Compound, Space group, Method, Result
SrCaNI, "P6₃mc, hexagonal", PET-OMAD-S (machine-learned potential), volume of the unit cell 191.5 Å³; number of atoms in the cell 8
La₃Au₃Sb₄, "I-43d, cubic", r2SCAN+rVV10, unit-cell volume (Z = 4) 1048 Å³; volume per atom 26.20 Å³